First-principles data

1. O5TeZr in C2/c: r2SCAN + SOC spin-orbit-induced spin splitting in the valence band 0.00 meV, VB spin-splitting coefficient α 0.00 eV Å, CB spin splitting 0.00 meV, conduction-band spin-splitting constant α 0.00 eV Å